First-principles data

Q: What does r²SCAN give for tetragonal CaCuGa2Zn [I-4m2]?
A: The ε1 at 633 nm is -7.3 and the imaginary dielectric function ε2(633 nm) is 14.

Task: estimate the r²SCAN result for orthorhombic CuHfPd2 [Pmmn].
Answer: ε1 at 633 nm 8.0 and imaginary dielectric function ε2(633 nm) 17

Task: estimate the r²SCAN result for orthorhombic Cu3Ga8Pt2 [Cmmm].
Answer: ε1 at 633 nm -8.9 and imaginary dielectric function ε2(633 nm) 23

Task: estimate the r²SCAN result for MnPdAu2 [P4/mmm].
Answer: ε1 at 633 nm -7.3 and imaginary dielectric function ε2(633 nm) 21